First-principles data

formula, space group, functional, result
Zr6NbAu, "I4/mmm, #139", r²SCAN, volume of the unit cell 343.4 Å³; number of formula units Z 2
Sr2CaAu, "Pnma, #62", r²SCAN, volume of the unit cell 615.4 Å³; number of atoms in the cell 16
TiNb3Ru4, Cmmm, GGA-PBE, volume of the unit cell 249.0 Å³; number of atoms in the cell 16; volume per atom 15.56 Å³
Ca2FeO3Cl, "P4/nmm, #129", rev-vdW-DF2, volume of the unit cell (Z = 2) 197.8 Å³